Computed values

Calculations on RbBCl₃ (space group Pnnm, orthorhombic) with r2SCAN+rVV10 yield an energy spacing of the two uppermost valence bands of 0.00 eV.

With r2SCAN meta-GGA, we obtain for BiTeO4F (space group C2/m) an energy spacing of the two uppermost valence bands of 0.18 eV.

With r2SCAN+rVV10, we obtain for Tl4AlF7 (space group C2/m) an energy spacing of the two uppermost valence bands of 0.12 eV.

With r2SCAN meta-GGA, we obtain for Sc2O2Te (space group I4/mmm) an energy spacing of the two uppermost valence bands of 1.99 eV.

With r2SCAN meta-GGA, we obtain for Ca₂NbN₃ (space group C2/c, monoclinic) an energy spacing of the two uppermost valence bands of 0.36 eV.

With r2SCAN meta-GGA, we obtain for ordered CaHf₀.₅Ti₀.₅N₂ (space group P2/m, monoclinic) an energy spacing of the two uppermost valence bands of 0.00 eV.

Calculations on Ba₃Bi₂WO₉ (space group P-3c1, trigonal) with r2SCAN meta-GGA yield an energy spacing of the two uppermost valence bands of 0.08 eV.

Calculations on CsBiSnI6 (space group P312) with r2SCAN+rVV10 yield an energy spacing of the two uppermost valence bands of 0.69 eV.